Computed values

barium aluminum niobate in Fm-3m
functional: DFT-HSE06
lowest optical phonon frequency at Γ (imaginary shown as negative): 138.0 1/cm

KBaTa2O6 in Fm-3m
functional: DFT-HSE06
lowest optical phonon frequency at Γ (imaginary shown as negative): 130.7 1/cm

TaZr3Ti2N6 in P-3m1
functional: PET-OMat-S (machine-learned potential)
lowest optical phonon frequency at Γ (imaginary shown as negative): 79.39 1/cm

SrGe2Sb2 in R-3m
functional: MACE-MPA-0 (machine-learned potential)
lowest optical phonon frequency at Γ (imaginary shown as negative): 27.56 1/cm

γ′-trinickel aluminide in Pm-3m
functional: EAM (force field)
lowest optical phonon frequency at Γ (imaginary shown as negative): 215.7 1/cm

ZrFe5 in F-43m, at 5 GPa
functional: DFT-HSE06
lowest optical phonon frequency at Γ (imaginary shown as negative): 168.1 1/cm

Cu2HgTiS4 in I-42m
functional: DFT-PBEsol
lowest optical phonon frequency at Γ (imaginary shown as negative): 42.48 1/cm

ordered Sc0.25In0.75N in P-43m
functional: MACE-MPA-0 (machine-learned potential)
lowest optical phonon frequency at Γ (imaginary shown as negative): 111.4 1/cm

PdCu6Ge in P-6m2
functional: DFT-PBEsol
lowest optical phonon frequency at Γ (imaginary shown as negative): 96.39 1/cm
basal-plane ρ_e-ph at 300 K: 9.149 uOhm cm
300 K lattice-scattering resistivity along c: 6.536 uOhm cm
λ_e-ph: 0.209
mean free path of electrons at 300 K: 15.76 nm

TaW5 in Cmmm, at 6 GPa
functional: DFT-HSE06
lowest optical phonon frequency at Γ (imaginary shown as negative): 159.9 1/cm

cubic barium silicide, -2.4% biaxial strain in the (001) plane
functional: PET-OMat-S (machine-learned potential)
lowest optical phonon frequency at Γ (imaginary shown as negative): 62.45 1/cm

B20 RuGe in P2_13, +1% uniaxial strain along [111]
functional: BEEF-vdW
lowest optical phonon frequency at Γ (imaginary shown as negative): 114.6 1/cm